Computed values

## RhBi (Pnma)
r2SCAN meta-GGA results
abs. cross section per particle volume (small sphere in water, 400–700 nm): 13 μm²/μm³
abs. cross section per particle volume (small sphere in water, 700–1350 nm): 4.2 μm²/μm³

## ordered Sr0.75Ca0.25Zn (P4/mmm)
r2SCAN meta-GGA results
abs. cross section per particle volume (small sphere in water, 400–700 nm): 37 μm²/μm³
abs. cross section per particle volume (small sphere in water, 700–1350 nm): 7.4 μm²/μm³

## Ba2MgPd4Ga3 (P-4m2)
r2SCAN meta-GGA results
abs. cross section per particle volume (small sphere in water, 400–700 nm): 31 μm²/μm³
abs. cross section per particle volume (small sphere in water, 700–1350 nm): 5.4 μm²/μm³

## Sb2Te3 (Fdd2)
r2SCAN+rVV10 results
abs. cross section per particle volume (small sphere in water, 400–700 nm): 10 μm²/μm³
abs. cross section per particle volume (small sphere in water, 700–1350 nm): 2.4 μm²/μm³

## BaAl2Si2 (I4/mmm)
r2SCAN meta-GGA results
abs. cross section per particle volume (small sphere in water, 400–700 nm): 6.6 μm²/μm³
abs. cross section per particle volume (small sphere in water, 700–1350 nm): 4.4 μm²/μm³

## Ta2Cr3B4 (P21/c)
r2SCAN meta-GGA results
abs. cross section per particle volume (small sphere in water, 400–700 nm): 13 μm²/μm³
abs. cross section per particle volume (small sphere in water, 700–1350 nm): 4.9 μm²/μm³

## AgCuSr (I-4m2)
r2SCAN meta-GGA results
abs. cross section per particle volume (small sphere in water, 400–700 nm): 32 μm²/μm³
abs. cross section per particle volume (small sphere in water, 700–1350 nm): 6.4 μm²/μm³

## InLaCa2Te4 (P2/m)
r2SCAN+rVV10 results
abs. cross section per particle volume (small sphere in water, 400–700 nm): 3.7 μm²/μm³
abs. cross section per particle volume (small sphere in water, 700–1350 nm): 0.40 μm²/μm³

## Ga5Mg2 (I4/mmm)
r2SCAN meta-GGA results
abs. cross section per particle volume (small sphere in water, 400–700 nm): 6.6 μm²/μm³
abs. cross section per particle volume (small sphere in water, 700–1350 nm): 2.8 μm²/μm³

## La2Fe2Al (P4/mbm)
r2SCAN meta-GGA results
abs. cross section per particle volume (small sphere in water, 400–700 nm): 16 μm²/μm³
abs. cross section per particle volume (small sphere in water, 700–1350 nm): 4.4 μm²/μm³

## AuIrHf (I4mm)
r2SCAN meta-GGA results
abs. cross section per particle volume (small sphere in water, 400–700 nm): 8.2 μm²/μm³
abs. cross section per particle volume (small sphere in water, 700–1350 nm): 7.0 μm²/μm³

## ZnCu2MgLa (I-4m2)
r2SCAN meta-GGA results
abs. cross section per particle volume (small sphere in water, 400–700 nm): 25 μm²/μm³
abs. cross section per particle volume (small sphere in water, 700–1350 nm): 4.3 μm²/μm³

## Au9Ga2Bi (P6/mmm)
r2SCAN meta-GGA results
abs. cross section per particle volume (small sphere in water, 400–700 nm): 16 μm²/μm³
abs. cross section per particle volume (small sphere in water, 700–1350 nm): 3.0 μm²/μm³

## Pd2ErSi (Pnma)
r2SCAN meta-GGA results
abs. cross section per particle volume (small sphere in water, 400–700 nm): 17 μm²/μm³
abs. cross section per particle volume (small sphere in water, 700–1350 nm): 5.0 μm²/μm³

## Ni4Y3 (Immm)
r2SCAN meta-GGA results
abs. cross section per particle volume (small sphere in water, 400–700 nm): 15 μm²/μm³
abs. cross section per particle volume (small sphere in water, 700–1350 nm): 4.8 μm²/μm³

## Bi3Mg3Ca (R-3)
r2SCAN+rVV10 results
abs. cross section per particle volume (small sphere in water, 400–700 nm): 3.5 μm²/μm³
abs. cross section per particle volume (small sphere in water, 700–1350 nm): 10 μm²/μm³